Computed values

Q: What does LAK give for Mn3Ga (space group Fm-3m) (remark: not the ground state)?
A: The magnetic moment is 2.76 μ_B/atom.
Experimentally, Mn3Ga (cubic D0_3, Fm-3m) has a saturation moment per atom of 0.133 μB (film, 300 K, on V-buffered MgO, possible atomic disorder).